When Cl8 Cs1 K1 Ni2 (R3̄) is calculated with r2SCAN+U+rVV10, the splitting between the top valence band and the next same-spin band is 0.00 eV. We ran r²SCAN on Al1 Co1 Ge1 (P4/nmm) (+1% (110) biaxial strain) and found that its magnetic moment is 0.2 μB per atom. We ran r²SCAN on BaIrIn4 (Pmma) and found that its root-mean-square displacement of indium atoms along a at 298 K is 0.100 angstrom, its √⟨u_b²⟩ of In at 298 K is 0.101 angstrom and its In c-axis RMS displacement at 298 K is 0.109 angstrom. When SrAg5 (F-43m) (on the lattice of CaAg5) is calculated with GGA-PBEsol (remark: without LO-TO splitting), the maximum zone-center phonon frequency (no LO-TO splitting) is 252 cm-1. When Bi2 Ti1 Y6 (P6̄2m) is calculated with r2SCAN+rVV10, the worst-axis ρ0λ is 64.2 ×10⁻¹⁶ Ω m² and the degree of spin polarization of the current is 12 %. When Cd substituting for In in Cu2InGaTe4 (I-42m) (1 in 4) is calculated with GGA-PBEsol, the substitution energy E_sub is 0.1 eV. We ran r²SCAN on Ba2 Cu1 Pt3 Sn4 (P4̄m2) (external pressure of 1 GPa) and found that its (V − V0)/V0 is -1.152 %. When Br1 Cr1 Li6 O5 (I4̄m2) is calculated with r2SCAN with spin–orbit coupling, the Cr orbital moment for magnetization along the c axis is -0.022 μ_B and the orbital magnetic moment of chromium with spins along the a axis is -0.008 μ_B. When Ba2 Rb1 S5 U1 (Immm) is calculated with r2SCAN+rVV10, the formation energy per atom is -2.0 eV/atom. When La1 Na2 S4 Sm1 (P2/m) is calculated with r²SCAN (remark: 4f levels left out), the E_hull is 4 meV/atom and the theoretical density is 3.90 g cm⁻³. When the Pt(110) (Fm3̄m)/LaOS(110) (Cmce) interface is calculated with r2SCAN+rVV10 (remark: this method failed a lab check: work of separation), the work per unit area to separate the interface into two free surfaces is 1.67 J m-2. We ran r²SCAN on Bi3 C1 Zr5 (P6₃/mcm) and found that its shear modulus G is 48.1 GPa, its E is 125 GPa, its Poisson's ratio is 0.30, its theoretical density is 9.53 g cm⁻³, its bulk modulus B is 105 GPa and its universal anisotropy index A^U is 0.12. When S1 Se1 Si1 (Pmmn) is calculated with r2SCAN+rVV10, the magnetic moment is 0.0 μB per atom. We ran r²SCAN on Cu2B2SeS3 (C2) (at 300 K) and found that its median heat-carrier MFP is 190 nm, its median group speed of heat-conducting phonon modes is 3.5 km/s and its median τph (heat carriers) is 44 ps. We ran r2SCAN+rVV10 on Ba1 La2 S4 (Pnma) and found that its E(VB) − E(VB−1) is 0.00 eV. When Au2 Co1 Pb8 Pd6 Zr8 (P4̄2m) (double counting: fixed, bands: r2scan, kelvin: 600) is calculated with r2SCAN+DMFT at 600 K with a fixed double counting, the DMFT magnetic-ion character of the band-edge states (lesser of the two edge values, 0 if there is no gap or a broad band defines it) is 0.00 %.